Calculated properties

According to DFT-HSE06, the point defect Na_i in non-crystalline Zr0.1818Al0.1818O0.6364 (mean across sites) (remark: this method missed its lab check; a learned potential made the glass; only 1 of 6 sites gave a value) has a vertical transition level (0 → +1) relative to the valence band maximum of 3.16 eV and a vertical charge transition level below the CBM, charge 0 to +1 of 1.82 eV. At the DFT-HSE06 level, the point defect Ge_Hf in non-crystalline Hf0.1667Si0.1667O0.6667 (mean across sites) (remark: this method missed its lab check; a learned potential made the glass) shows a vertical transition level (-1 → 0) relative to the valence band maximum of 1.75 eV, a vertical charge transition level below the CBM, charge -1 to 0 of 4.19 eV, a vertical transition level (-1 → -2) relative to the valence band maximum of 5.21 eV, a vertical charge transition level below the CBM, charge -1 to -2 of 0.73 eV, a vertical transition level (-2 → -1) relative to the valence band maximum of 1.51 eV and a vertical charge transition level below the CBM, charge -2 to -1 of 4.42 eV. According to DFT-HSE06, the point defect Vac_La in non-crystalline La0.4O0.6 (mean across sites) (remark: this method missed its lab check; a learned potential made the glass) has a vertical transition level (-2 → -3) relative to the valence band maximum of 2.93 eV and a vertical charge transition level below the CBM, charge -2 to -3 of 1.88 eV. At the DFT-HSE06 level, Cl on O's site in amorphous SrTiO3 (mean over sites) (remark: this method missed its lab check; a learned potential made the glass) shows a vertical transition level (0 → +1) relative to the valence band maximum of 2.65 eV and a vertical charge transition level below the CBM, charge 0 to +1 of 2.16 eV. According to DFT-HSE06, the point defect Sb_Ta in non-crystalline Ta0.2857O0.7143 (mean across sites) (remark: this method missed its lab check; a learned potential made the glass) has a vertical transition level (-2 → -1) relative to the valence band maximum of 1.17 eV and a vertical charge transition level below the CBM, charge -2 to -1 of 3.71 eV. According to DFT-HSE06, the point defect Yb_Hf in non-crystalline Hf0.3333O0.6667 (mean across sites) (remark: this method missed its lab check; a learned potential made the glass) has a vertical transition level (0 → -1) relative to the valence band maximum of 2.42 eV, a vertical charge transition level below the CBM, charge 0 to -1 of 3.17 eV, a vertical transition level (-2 → -1) relative to the valence band maximum of 3.92 eV and a vertical charge transition level below the CBM, charge -2 to -1 of 1.69 eV. According to DFT-HSE06, the point defect Cl_i in non-crystalline Si0.3636N0.1818O0.4545 (mean across sites) (remark: this method missed its lab check in oxides; a learned potential made the glass; HSE06 spreads holes too much in silica) has a vertical transition level (+1 → 0) relative to the valence band maximum of 4.59 eV, a vertical charge transition level below the CBM, charge +1 to 0 of 0.94 eV, a vertical transition level (0 → -1) relative to the valence band maximum of 3.13 eV and a vertical charge transition level below the CBM, charge 0 to -1 of 2.41 eV. At the DFT-HSE06 level, the point defect Sc_Zr in non-crystalline Zr0.3333O0.6667 (mean across sites) (remark: this method missed its lab check; a learned potential made the glass) shows a vertical transition level (0 → -1) relative to the valence band maximum of 2.64 eV and a vertical charge transition level below the CBM, charge 0 to -1 of 2.58 eV. According to DFT-HSE06, the point defect Y_Ti in non-crystalline Ti0.3333O0.6667 (mean across sites) (remark: this method missed its lab check; a learned potential made the glass) has a vertical transition level (0 → -1) relative to the valence band maximum of 2.80 eV and a vertical charge transition level below the CBM, charge 0 to -1 of 1.44 eV. At the DFT-HSE06 level, the point defect H_O in non-crystalline La0.1818Hf0.1818O0.6364 (mean across sites) (remark: this method missed its lab check; a learned potential made the glass; only 2 of 6 sites gave a value) shows a vertical transition level (0 → +1) relative to the valence band maximum of 3.56 eV, a vertical charge transition level below the CBM, charge 0 to +1 of 1.84 eV, a vertical transition level (-1 → 0) relative to the valence band maximum of 3.48 eV and a vertical charge transition level below the CBM, charge -1 to 0 of 1.91 eV. At the DFT-HSE06 level, the point defect F_O in non-crystalline Nb0.2857O0.7143 (mean across sites) (remark: this method missed its lab check; a learned potential made the glass; only 2 of 6 sites gave a value) shows a vertical transition level (-1 → 0) relative to the valence band maximum of 3.01 eV and a vertical charge transition level below the CBM, charge -1 to 0 of 1.26 eV. At the DFT-HSE06 level, O vacancy in amorphous Y2O3 (mean over sites) (remark: this method missed its lab check; a learned potential made the glass; only 3 of 6 sites gave a value) shows a vertical transition level (+2 → +1) relative to the valence band maximum of 5.02 eV, a vertical charge transition level below the CBM, charge +2 to +1 of 0.14 eV, a vertical transition level (-2 → -1) relative to the valence band maximum of 3.99 eV and a vertical charge transition level below the CBM, charge -2 to -1 of 1.17 eV. At the DFT-HSE06 level, Se on In's site in amorphous In2O3 (mean over sites) (remark: this method missed its lab check; a learned potential made the glass; often inside a band) shows a vertical transition level (+2 → +3) relative to the valence band maximum of -0.49 eV and a vertical charge transition level below the CBM, charge +2 to +3 of 2.60 eV. At the DFT-HSE06 level, the point defect Si_N in non-crystalline Si0.4N0.4O0.2 (mean across sites) (remark: this method missed its lab check in oxides; a learned potential made the glass) shows a vertical transition level (+2 → +1) relative to the valence band maximum of 1.82 eV, a vertical charge transition level below the CBM, charge +2 to +1 of 2.96 eV, a vertical transition level (+1 → 0) relative to the valence band maximum of 3.63 eV, a vertical charge transition level below the CBM, charge +1 to 0 of 1.05 eV, a vertical transition level (0 → +1) relative to the valence band maximum of 0.73 eV and a vertical charge transition level below the CBM, charge 0 to +1 of 4.05 eV. At the DFT-HSE06 level, Sn on In's site in amorphous InGaZnO4 (mean over sites) (remark: this method missed its lab check; a learned potential made the glass) shows a vertical transition level (-1 → 0) relative to the valence band maximum of 1.34 eV and a vertical charge transition level below the CBM, charge -1 to 0 of 1.35 eV. According to DFT-HSE06, the point defect Se_Si in non-crystalline Si–N (42.9 at.% Si and 57.1 at.% N) (mean across sites) (remark: this method missed its lab check in oxides; a learned potential made the glass; only 1 of 6 sites gave a value) has a vertical transition level (+1 → +2) relative to the valence band maximum of -0.25 eV, a vertical charge transition level below the CBM, charge +1 to +2 of 4.44 eV, a vertical transition level (0 → +1) relative to the valence band maximum of -0.16 eV and a vertical charge transition level below the CBM, charge 0 to +1 of 4.64 eV. According to DFT-HSE06, Cr on Al's site in amorphous HfAl2O5 (mean over sites) (remark: this method missed its lab check; a learned potential made the glass; often inside a band) has a vertical transition level (+1 → +2) relative to the valence band maximum of -0.37 eV, a vertical charge transition level below the CBM, charge +1 to +2 of 6.11 eV, a vertical transition level (0 → -1) relative to the valence band maximum of 5.62 eV and a vertical charge transition level below the CBM, charge 0 to -1 of 0.11 eV. According to DFT-HSE06, the point defect Sb_Si in non-crystalline Si0.3333O0.6667 (mean across sites) (remark: this method missed its lab check; a learned potential made the glass; HSE06 spreads holes too much in silica) has a vertical transition level (+1 → 0) relative to the valence band maximum of 4.91 eV, a vertical charge transition level below the CBM, charge +1 to 0 of 2.59 eV, a vertical transition level (0 → +1) relative to the valence band maximum of 0.82 eV, a vertical charge transition level below the CBM, charge 0 to +1 of 6.68 eV, a vertical transition level (0 → -1) relative to the valence band maximum of 5.23 eV and a vertical charge transition level below the CBM, charge 0 to -1 of 2.27 eV.